Computed values

V13Ga3 (Amm2) | r2SCAN | mean Bader basin volume (V) 12.9 Å³ | mean Bader basin volume (Ga) 17.5 Å³
Zr2La2O5Se2 (I4/mmm), at 6 GPa | PBEsol | lowest optical phonon at the zone centre (negative if imaginary) 48.20 cm⁻¹
Ni3Mg2O8 (C2/m), S_O center (next to 1 Mg and 2 Ni), 1 in 16 | SCAN+rVV10 | net spin moment of the cell 2 μB | largest spin moment on one atom 0.853 μB
Sn2Ba (Fd-3m) | r2SCAN | shear modulus 24.9 GPa | Young's modulus 61.7 GPa | Poisson ratio 0.24 | density 6.47 g/cm³ | hydrostatic bulk modulus 39.6 GPa | universal anisotropy index 0.00
Cu2MnSiSe4 (Pmn21) | r2SCAN shifted to the HSE06 gap | calculated onset above band gap 0.12 eV | onset of direct absorption at 10 per μm 2.92 eV | direct absorption at 589 nm 0.17 per μm | efficiency of an ideal solar cell 0.5 μm thick by direct absorption 17.8 %
VBa3O5 (I4/mcm) | r2SCAN+U | density 5.74 g/cm³ | energy above competing phases -7 meV/atom
La2Pd2Zn15 (R-3m) | r2SCAN | shear modulus 44.8 GPa | Young's modulus 115 GPa | Poisson ratio 0.29 | density 7.87 g/cm³ | hydrostatic bulk modulus 91.5 GPa | universal anisotropy index 0.12
PtSnS2Te2 (P2/m), -3.6% uniaxial strain along [100] | HSE12s | calculated band gap 0.35 eV
HgLi2GeF8 (C2/m) | r2SCAN | nearest neighbours (Ge–F) 1.78 Å | nearest neighbours (Li–F) 1.97 Å | nearest neighbours (Hg–F) 2.06 Å
Pt2Mg5 (Ibam) | r2SCAN | resistivity times mean free path along worst axis 14.7 ×10⁻¹⁶ Ω m²
1L-GaTe/Sn(100) | r2SCAN+rVV10 | unrelaxed work of separation 0.320 J/m² | spacing 3.569 Å | work function of the contact 4.210 eV | change of vacuum level on adding the sheet -0.054 eV
PtMg6 (Cmcm) | r2SCAN | states at Fermi level with spin-orbit coupling 0.36 per eV per atom | cohesive energy with spin-orbit coupling 2.54 eV/atom
Ag2PtIrLa4 (P2/m) | r2SCAN | wavelength (dip in reflectance) 480 nm | reflectance (dip in reflectance) 35 %
MnAgSeF2 (P4/mmm) | r2SCAN | log moment slope with log volume 0.39 | hydrostatic bulk modulus 58.8 GPa
Sn2Cd2AsP3 (C2), Li_Cd center, in the growth that favours it most | r2SCAN+rVV10 with HSE06 band edges | formation energy with Fermi level at valence band top (charge 0) 1.05 eV | formation energy with Fermi level at valence band top (charge -1) 1.07 eV
NpCa2O5 (C2/c) | r2SCAN | calculated band gap 1.93 eV